Calculated properties

Task: estimate the r2SCAN meta-GGA result for Ca₃Y₂Sb₄ [P2₁].
Answer: net moment 0.00 μB/formula unit

Q: What does HSE06 hybrid DFT give for TiCu₂Al [P4/mmm] (remark: another spin order may be lower)?
A: The net moment is 1.04 μB/formula unit.